Simulation summary

Calculations on SrLaN in P4/nmm with PBEsol yield a cell volume (Z = 2) of 174.2 Å³.
With PBE, we obtain for the Ir-Cu-Al compound IrCuAl4 in I422, #97 a cell volume of 185.3 Å³ and a number of atoms in the cell of 12.
Calculations on In2GaP3 (indium gallium phosphide) in I-4m2, #119 with PBEsol yield a cell volume (12 atoms) of 282.5 Å³.
Calculations on Mn3Pd in Pm-3m with PET-OMat-S (machine-learned potential) yield a cell volume (Z = 1) of 52.30 Å³.
Calculations on RaInO6I in P312 with r2SCAN yield a cell volume (9 atoms) of 151.4 Å³.
Calculations on the Rh-Cu-Ga compound RhCu2Ga in P4/mmm, #123 with r2SCAN yield a cell volume (4 atoms) of 50.60 Å³ and a volume per atom of 12.65 Å³.
With PBEsol, we obtain for Mg2ZnO3 (magnesium zinc oxide) in I4/mmm, #139 a cell volume of 113.9 Å³ and a number of formula units Z of 2.
With SevenNet-l3i5 (machine-learned potential), we obtain for ZrSnS2Te2 in Cc (remark: doubtful: it relaxed to a cell whose proportions differ from the given one's by over 8%) a cell volume (Z = 4) of 767.5 Å³.